Simulation summary

Calculations on W$_{2}$Mo$_{2}$Ni (P1, No. 1) (+1.5% (001) biaxial strain) with r2SCAN yield a longest W–X distance (X = first-shell neighbor) of 3.252 Å and an out-of-plane strain normal to (001) of -1.929 %.